First-principles data

Fe4Pt (space group I4/m, tetragonal)
functional: DFT-r2SCAN
modulus of elasticity in shear: 85 GPa
Young's modulus of elasticity: 224 GPa

Sc3NiCu2 (space group Cmmm, orthorhombic)
functional: DFT-r2SCAN
modulus of elasticity in shear: 45.0 GPa
Young's modulus of elasticity: 118 GPa
ν: 0.31
calculated density: 5.38 g/cm³
hydrostatic bulk modulus: 102 GPa
AU: 0.03

(NO)(BF3)(B2F7) (space group P1, triclinic)
functional: r2SCAN+rVV10
modulus of elasticity in shear: 8 GPa
Young's modulus of elasticity: 20 GPa

Mn2Ni5Ge (space group Pbam, orthorhombic)
functional: DFT-r2SCAN
modulus of elasticity in shear: 79 GPa
Young's modulus of elasticity: 206 GPa

CsKPdBr4 (space group Pmmm, orthorhombic)
functional: r2SCAN+rVV10
modulus of elasticity in shear: 7.3 GPa
Young's modulus of elasticity: 18.4 GPa
ν: 0.27
calculated density: 3.86 g/cm³
hydrostatic bulk modulus: 13.2 GPa
AU: 0.52

Ti4CBi2 (space group I4/mmm, tetragonal)
functional: DFT-r2SCAN
modulus of elasticity in shear: 40.1 GPa
Young's modulus of elasticity: 104 GPa
ν: 0.29
calculated density: 7.90 g/cm³
hydrostatic bulk modulus: 84.2 GPa
AU: 1.1

MnAl4 (space group Im-3m)
functional: DFT-r2SCAN
modulus of elasticity in shear: 60 GPa
Young's modulus of elasticity: 144 GPa

Ba2ZnGa7 (space group P-4m2, tetragonal)
functional: DFT-r2SCAN
modulus of elasticity in shear: 34 GPa
Young's modulus of elasticity: 83 GPa